DFT results

3C-CSi | G₀W₀@r²SCAN | computed difference between the direct and fundamental G0W0 band gaps without excitonic effects 3.45 eV